Simulation summary

Formula; Space group; Theory; Average volume per atom [Å³/atom]
CaYSe2; #123; MACE-MPA-0 (machine-learned potential); 24.9